First-principles data

- hexagonal Gd3MgAlS7 (P6_3), at a temperature of 600 K: r2SCAN frequency at 50% cumulative lattice thermal conductivity for 100 nm grains 40 1/cm, frequency at 90% cumulative lattice thermal conductivity for 100 nm grains 174 1/cm
- orthorhombic La4O4Se2S (Amm2), at a temperature of 300 K: r2SCAN frequency at 50% cumulative lattice thermal conductivity for 100 nm grains 76 1/cm, frequency at 90% cumulative lattice thermal conductivity for 100 nm grains 336 1/cm
- monoclinic PdAs2 (C2/c), at a temperature of 600 K: r2SCAN frequency at 50% cumulative lattice thermal conductivity for 100 nm grains 70 1/cm, frequency at 90% cumulative lattice thermal conductivity for 100 nm grains 159 1/cm
- Ag2CdSiTe3Se (Cm), at 300 K: r²SCAN+rVV10 frequency at 50% cumulative lattice thermal conductivity for 100 nm grains 27 1/cm, frequency at 90% cumulative lattice thermal conductivity for 100 nm grains 84 1/cm
- monoclinic CsScGeS3 (P2_1/m), at a temperature of 300 K: r²SCAN+rVV10 frequency at 50% cumulative lattice thermal conductivity for 100 nm grains 60 1/cm, frequency at 90% cumulative lattice thermal conductivity for 100 nm grains 203 1/cm
- RbNaS (P4/nmm), at 300 K: r²SCAN+rVV10 frequency at 50% cumulative lattice thermal conductivity for 100 nm grains 47 1/cm, frequency at 90% cumulative lattice thermal conductivity for 100 nm grains 175 1/cm
- monoclinic KCr3S5 (C2/m), at a temperature of 600 K: r2SCAN frequency at 50% cumulative lattice thermal conductivity for 100 nm grains 89 1/cm, frequency at 90% cumulative lattice thermal conductivity for 100 nm grains 196 1/cm
- BeS (P63mc), at 600 K: r2SCAN frequency at 50% cumulative lattice thermal conductivity for 100 nm grains 194 1/cm, frequency at 90% cumulative lattice thermal conductivity for 100 nm grains 277 1/cm
- rhombohedral Tl2CaO2 (R-3m), at a temperature of 300 K: r²SCAN+rVV10 frequency at 50% cumulative lattice thermal conductivity for 100 nm grains 67 1/cm, frequency at 90% cumulative lattice thermal conductivity for 100 nm grains 248 1/cm
- α-GaF3, at a temperature of 300 K: r2SCAN frequency at 50% cumulative lattice thermal conductivity for 100 nm grains 97 1/cm, frequency at 90% cumulative lattice thermal conductivity for 100 nm grains 284 1/cm
- Sr3Pt2O6 (C2/c), at 300 K: r2SCAN frequency at 50% cumulative lattice thermal conductivity for 100 nm grains 66 1/cm, frequency at 90% cumulative lattice thermal conductivity for 100 nm grains 201 1/cm
- corkite (PbFe3(PO4)(SO4)(OH)6), at a temperature of 300 K: r²SCAN+U frequency at 50% cumulative lattice thermal conductivity for 100 nm grains 82 1/cm, frequency at 90% cumulative lattice thermal conductivity for 100 nm grains 281 1/cm
- orthorhombic KIn(TeO3)2 (Pnma), at a temperature of 300 K: r2SCAN frequency at 50% cumulative lattice thermal conductivity for 100 nm grains 42 1/cm, frequency at 90% cumulative lattice thermal conductivity for 100 nm grains 177 1/cm
- M'-fergusonite HoTaO4, at a temperature of 600 K: r2SCAN frequency at 50% cumulative lattice thermal conductivity for 100 nm grains 83 1/cm, frequency at 90% cumulative lattice thermal conductivity for 100 nm grains 456 1/cm